Calculated properties

At the r2SCAN level, ScTbCaO4 [P212121, #19] shows a unit cell volume of 376.9 Å³, a number of formula units Z of 4 and a volume per atom of 13.46 Å³.
According to HSE12s, L12 Cu3Ag [Pm-3m, #221] has a unit cell volume (Z = 1) of 54.66 Å³ and a volume per atom of 13.67 Å³.
According to r2SCAN, CuCd3 [P4/mmm, #123] has a unit cell volume of 74.67 Å³ and a number of atoms in the cell of 4.
At the r2SCAN level, MgCaGe2 [Pnma, #62] shows a unit cell volume of 355.0 Å³ and a number of atoms in the cell of 16.
According to PET-OMat-S (machine-learned potential), AlCuNiIr [Pmmm, #47] has a unit cell volume (4 atoms) of 50.60 Å³.
According to PBE+D3(BJ), PtS2 [P-3m1, #164] has a unit cell volume of 51.80 Å³, a number of formula units Z of 1 and a volume per atom of 17.27 Å³.
According to PET-MAD-S 1.6 (machine-learned potential), AlSb [Pa-3] has a unit cell volume (16 atoms) of 431.5 Å³ and a volume per atom of 26.97 Å³.
According to PBE+U+D3(BJ)-ATM, ZrSiO4 [P4/nbm, #125] has a unit cell volume of 117.7 Å³ and a number of atoms in the cell of 12.
According to PBEsol, ZrSrN2 [R-3m, #166] has a unit cell volume (hexagonal axes) of 171.5 Å³, a number of formula units Z of 3 and a volume per atom of 14.29 Å³.
At the PET-OMAD-S (machine-learned potential) level, InGaAsSb [Pm] shows a unit cell volume of 226.5 Å³ and a number of formula units Z of 2.
According to r2SCAN+rVV10, Y2BrCl2 [C2/m, #12] has a unit cell volume (20 atoms) of 529.4 Å³.
According to LAK, B2 ScRu [Pm-3m] has a unit cell volume of 34.08 Å³ and a number of atoms in the cell of 2.